| formula | space group | method | remark | result |
|---|---|---|---|---|
| Ho7FeI12 | R-3 | DFT-HSE06 | 4f levels left out | computed minimum direct band gap 0.59 eV |
| ZrGe2O6 | P-31m | Boltzmann equation in r2SCAN | - | off-diagonal share of the lattice thermal conductivity at 300 K from r2SCAN Boltzmann transport 2.57 %; max/min LTC anisotropy at 300 K (DFT-r2SCAN + BTE) 1.12; worst-direction phonon thermal conductivity kph at 300 K (Boltzmann transport, r2SCAN) 15.90 W/m-K; average phonon broadening relative to mode frequency at 300 K from the BTE with the r2SCAN functional 1.20 %; Tr(κL)/3 at 300 K from DFT (r2SCAN) and the Boltzmann transport equation 17.13 W/m-K; isotropically averaged lattice contribution to the thermal conductivity for a crystallite size of 20 nm at 300 K (DFT, r2SCAN) 6.38 W/m-K |